Computed values

Q: What does DFT-PBEsol give for LaAlGeH (P3m1, no. 156)?
A: The unit cell volume is 70.20 Å³ and the number of formula units Z is 1.

Task: estimate the DFT-r2SCAN result for Rb5AgTe3 (P-62m, no. 189).
Answer: unit cell volume 442.7 Å³ and number of atoms in the cell 9

Q: What does LAK give for CaHF (F-43m)?
A: The unit cell volume is 162.2 Å³ and the number of formula units Z is 4.

Task: estimate the DFT-HSE06 result for Cd3Sn2ZnO6 (C2, no. 5).
Answer: unit cell volume 411.0 Å³ and number of formula units Z 2

Q: What does r²SCANh give for CuNb3O8 (P2_1/c, no. 14)?
A: The unit cell volume is 554.9 Å³, the number of atoms in the cell is 48 and the volume per atom is 11.56 Å³.

Task: estimate the DFT-r2SCAN result for orthorhombic Cu2GeSe3.
Answer: unit cell volume (Z = 2) 258.8 Å³

Task: estimate the DFT-r2SCAN result for Sr2LaAlO5 (Ima2, no. 46).
Answer: unit cell volume 518.8 Å³ and number of formula units Z 4

Q: What does DFT-r2SCAN give for MnFe3N4 (I-42m, no. 121)?
A: The unit cell volume is 173.9 Å³, the number of atoms in the cell is 16 and the volume per atom is 10.87 Å³.

Q: What does EAM (force field) give for Fe3Co3Pt2Ni2 (P4mm, no. 99) (remark: doubtful: it relaxed to a cell whose proportions differ from the given one's by over 8%)?
A: The unit cell volume is 116.4 Å³, the number of formula units Z is 1 and the volume per atom is 11.64 Å³.

Task: estimate the DFT-PBE result for FeCo2CSn (P4/mmm, no. 123).
Answer: unit cell volume 57.13 Å³ and number of formula units Z 1

Task: estimate the DFT-PBEsol result for Ca2AlGaN2 (I-4m2).
Answer: unit cell volume (48 atoms) 750.5 Å³

Q: What does DFT-r2SCAN give for BeAl2SiN4 (I-4, no. 82)?
A: The unit cell volume (Z = 2) is 149.8 Å³.